Rh3IrW2O12 in Cmm2, No. 35
functional: r²SCANh
calculated band gap: 0.64 eV

CsGaS2-mC16, 300 K
functional: r²SCAN+rVV10
frequency below which heat is carried (50%): 105 cm-1
frequency below which heat is carried (90%): 213 cm-1